Computed values

Crystal; Space group; Theory; Remark; Total magnetic moment per formula unit [μ_B]
SrFe4C3; P4/mmm; DFT-r2SCAN; -; 0.00
SnAg2SrO4; No. 12; DFT-r2SCAN; -; 0.00
RbBF4 (rubidium tetrafluoroborate); No. 216; DFT-r2SCAN; -; 0.00
Fe7Co; No. 225; DFT-PBEsol; "doubtful; another spin order may be lower"; 3.05
tetragonal thallium indium diselenide; No. 140; r²SCAN+rVV10; -; 0.00
Cd2NiC10N4O8H14Cl4; No. 2; DFT-PBEsol; another spin order may be lower; 2.00
Cs2Nb3F9; C2/m; DFT-r2SCAN; -; 0.00
AmOCl (americium oxychloride); No. 129; DFT-r2SCAN; -; 6.0
Sn2ZnIr2Ti2; No. 115; DFT-r2SCAN; -; 0.00
Al4CoCdO8; No. 216; DFT-PBEsol; another spin order may be lower; 3.00
L10 iron palladium; No. 123; DFT-PBE; -; 3.29
V11NiO18; No. 1; DFT-r2SCAN; the magnetic order is undecided; 19.00